When Ni17V12O48 [C2/m] is calculated with r2SCAN+U (remark: the magnetic order is undecided), the total spin moment is 32.00 μB per formula unit.

We ran PBE+U on TlCrVO5 [Pmn21] (remark: another spin order may be lower) and found that its total spin moment is 2.0 μB per formula unit.

We ran DFT-r2SCAN on Bi4Rh6O19 [P1] and found that its total spin moment is 0.00 μB per formula unit.

When UPt2In [Fm-3m] is calculated with DFT-r2SCAN (remark: not the ground state), the total spin moment is 2.18 μB per formula unit.

We ran DFT-HSE06 on DyAu3Ga2 [P6/mmm] (remark: another spin order may be lower) and found that its total spin moment is 4.53 μB per formula unit.

When TlAgBi2SnSe3S2 [R3m] is calculated with r2SCAN+rVV10, the total spin moment is 0.00 μB per formula unit.

We ran r2SCAN+rVV10 on K2NaNpBr6 [P21/c] and found that its total spin moment is 4.0 μB per formula unit.

We ran DFT-PBEsol on Sc6Hf2N [Fm-3m] and found that its total spin moment is 0.00 μB per formula unit.

We ran revTPSS on TiCrIn5 [Cmmm] and found that its total spin moment is 0.00 μB per formula unit.

We ran DFT-r2SCAN on CaHf2Ir3 [P-3m1] and found that its total spin moment is 0.00 μB per formula unit.

When VCr2C [Cmcm] is calculated with DFT-r2SCAN, the total spin moment is 0.00 μB per formula unit.

When Magnéli phase V7O13 is calculated with r2SCAN+U, the total spin moment is 9.0 μB per formula unit.

We ran DFT-r2SCAN on LaB3N4 [P-6m2] and found that its total spin moment is 0.00 μB per formula unit.

When Fe2SiS4 [Pnma] is calculated with DFT-r2SCAN, the total spin moment is 0.00 μB per formula unit.

When Lu2NiMnO6 [R3] is calculated with r2SCAN+U, the total spin moment is 5.0 μB per formula unit.

When FeI4 [I-42m] is calculated with DFT (LDA) (remark: another spin order may be lower), the total spin moment is 3.98 μB per formula unit.

We ran DFT-HSE06 on MnFe2Ge [F-43m] and found that its total spin moment is 8.76 μB per formula unit.

We ran BLYP on MnPd [Pm-3m] (remark: in its own antiferromagnetic order) and found that its total spin moment is 0.00 μB per formula unit.

We ran r2SCAN+U on Cs4Pu3O10 [P-1] and found that its total spin moment is 8.00 μB per formula unit.

We ran DFT-PBEsol on Zr3C2As2 [R-3m] and found that its total spin moment is 0.00 μB per formula unit.

We ran DFT-HSE06 on BaSrBi2NiTe2O12 [R3] (remark: another spin order may be lower) and found that its total spin moment is 2.00 μB per formula unit.

When tin niobate [P-3] is calculated with DFT-r2SCAN, the total spin moment is 0.00 μB per formula unit.

We ran DFT-r2SCAN on RbLuF4 [Pnma] and found that its total spin moment is 0.00 μB per formula unit.

When zincblende magnesium telluride is calculated with HSEsol, the total spin moment is 0.00 μB per formula unit.

When MnF6 [R-3] is calculated with DFT-PBEsol (remark: another spin order may be lower), the total spin moment is 1.00 μB per formula unit.

We ran r2SCANh on AgAuO2 [P2_1/c] and found that its total spin moment is 0.00 μB per formula unit.

We ran DFT-PBEsol on BaV2MoO8 [C2/m] (remark: other calculations of this phase find no net moment) and found that its total spin moment is 1.79 μB per formula unit.

When MgHgZn2Se4 [I-42m] is calculated with HSE06+D3, the total spin moment is 0.00 μB per formula unit.

We ran DFT-PBEsol on FeRu3Ga2 [Amm2] (remark: doubtful: it relaxed to a cell whose proportions differ from the given one's by over 8%; another spin order may be lower) and found that its total spin moment is 2.79 μB per formula unit.

We ran DFT-PBE on PdRhO2 [R-3m] and found that its total spin moment is 0.00 μB per formula unit.

We ran r2SCAN+rVV10 on Ta28AgTe4Se4 [P-42m] and found that its total spin moment is 0.00 μB per formula unit.

When Ca2VInAl2S8 [P-42m] is calculated with DFT (LDA) (remark: another spin order may be lower), the total spin moment is 2.00 μB per formula unit.